formula	symmetry	experiment	functional	result
tetragonal Sc2FeAl8	P4/mmm, no. 123	-	DFT-r2SCAN	hull distance 13 meV atom⁻¹; E_coh 4.18 eV per atom; D(E_F) 0.30 per eV per atom; unrenormalised electronic heat capacity coefficient 7.7 mJ/(mol K²); mass per unit volume 3.30 g/cc
monoclinic Sr4IrBi	C2/c, no. 15	-	DFT-r2SCAN	hull distance 82 meV atom⁻¹; E_coh 3.30 eV per atom; D(E_F) 0.40 per eV per atom; unrenormalised electronic heat capacity coefficient 5.64 mJ/(mol K²); mass per unit volume 5.69 g/cc; energy of formation including the spin-orbit interaction -0.514 eV per atom
monoclinic Na2ZnSn3	Cm, no. 8	-	DFT-r2SCAN	hull distance 25 meV atom⁻¹; E_coh 2.41 eV per atom; D(E_F) 0.20 per eV per atom; unrenormalised electronic heat capacity coefficient 2.82 mJ/(mol K²); mass per unit volume 4.95 g/cc; energy of formation including the spin-orbit interaction -0.178 eV per atom
monoclinic Sr6ScRu2O12	C2/m, no. 12	-	DFT-r2SCAN	hull distance 0.0 meV atom⁻¹; E_coh 5.61 eV per atom; D(E_F) 0.25 per eV per atom; unrenormalised electronic heat capacity coefficient 12.2 mJ/(mol K²); mass per unit volume 5.42 g/cc
orthorhombic HfCr2CP	Cmcm, no. 63	-	DFT-r2SCAN	hull distance 133 meV atom⁻¹; E_coh 5.41 eV per atom; D(E_F) 0.42 per eV per atom; unrenormalised electronic heat capacity coefficient 4.95 mJ/(mol K²); mass per unit volume 8.69 g/cc; energy of formation including the spin-orbit interaction -0.543 eV per atom
tetragonal Ba2Ag3Ga4Sn	P-4m2, no. 115	-	DFT-r2SCAN	hull distance 70 meV atom⁻¹; E_coh 3.09 eV per atom; D(E_F) 0.47 per eV per atom; unrenormalised electronic heat capacity coefficient 11.1 mJ/(mol K²); mass per unit volume 6.90 g/cc; energy of formation including the spin-orbit interaction -0.361 eV per atom
orthorhombic MnFe4Si3	Amm2, no. 38	-	DFT-r2SCAN	hull distance 15 meV atom⁻¹; E_coh 4.76 eV per atom; D(E_F) 0.60 per eV per atom; unrenormalised electronic heat capacity coefficient 11.28 mJ/(mol K²); mass per unit volume 6.49 g/cc
tetragonal Ca2Sb	P4/nmm, no. 129	Ca2Sb (I4mm): density = 3.65 g/cm³ (single crystal)	r2SCAN+rVV10	hull distance 57 meV atom⁻¹; E_coh 3.42 eV per atom; D(E_F) 0.12 per eV per atom; unrenormalised electronic heat capacity coefficient 0.87 mJ/(mol K²); mass per unit volume 3.63 g/cc; energy of formation including the spin-orbit interaction -1.008 eV per atom
NaCl-type gadolinium bismuthide (GdBi)	-	-	r2SCAN+rVV10	hull distance 0.0 meV atom⁻¹; E_coh 4.52 eV per atom; D(E_F) 0.12 per eV per atom; unrenormalised electronic heat capacity coefficient 0.56 mJ/(mol K²); mass per unit volume 9.52 g/cc; energy of formation including the spin-orbit interaction -1.093 eV per atom
Cs2BaCu3F12	C2/m	-	DFT-r2SCAN	hull distance 6 meV atom⁻¹; E_coh 3.93 eV per atom; D(E_F) 0.20 per eV per atom; unrenormalised electronic heat capacity coefficient 8.6 mJ/(mol K²); mass per unit volume 4.72 g/cc
NaCl-type terbium phosphide (TbP)	-	-	DFT-r2SCAN	hull distance 0.0 meV atom⁻¹; D(E_F) 0.08 per eV per atom; unrenormalised electronic heat capacity coefficient 0.38 mJ/(mol K²); mass per unit volume 6.82 g/cc
tetragonal Hf2MnFe5B2	P4/mbm, no. 127	-	DFT-r2SCAN	hull distance 179 meV atom⁻¹; E_coh 5.39 eV per atom; D(E_F) 0.49 per eV per atom; unrenormalised electronic heat capacity coefficient 11.6 mJ/(mol K²); mass per unit volume 10.06 g/cc; energy of formation including the spin-orbit interaction -0.225 eV per atom